Calculations on orthorhombic Ge$_{2}$Si in Pmn2$_{1}$ with GFN1-xTB (tight binding) yield a unit cell volume of 282.4 Å³ and a number of formula units Z of 4.
With MACE-MPA-0 (machine-learned potential), we obtain for orthorhombic RbLuTi$_{2}$O$_{6}$ in Amm2 a unit cell volume (20 atoms) of 248.9 Å³ and a volume per atom of 12.44 Å³.
With DFT (r2SCAN), we obtain for Mg2STe in P1 a unit cell volume of 442.3 Å³, a number of formula units Z of 4 and a volume per atom of 27.65 Å³.
With DFT (r2SCAN), we obtain for orthorhombic Sc$_{8}$Zr$_{4}$ReCo$_{2}$InSi$_{2}$ in Immm a unit cell volume (Z = 2) of 739.4 Å³.